First-principles data

MnRh5B2 (space group Immm); r²SCAN; bulk modulus 221 GPa
NaGa4I5 (space group I4/m); r2SCAN+rVV10; electron density of states mass 0.88 m_e; effective density of conduction states at 300 K 2.1e+19 per cm³; distance to the next conduction band 0.41 eV; hole mass 0.47 m_e; hole density of states mass 1.6 m_e; effective density of valence states at 300 K 5.2e+19 per cm³
HfTa13C7 (space group P3); r²SCAN; magnetic moment 0.00 μB/atom
ScTi2NiIr2Al3 (space group Amm2); r²SCAN; absorption of a small sphere in water (400 to 700 nm) 12 μm²/μm³; absorption of a small sphere in water (700 to 1350 nm) 3.1 μm²/μm³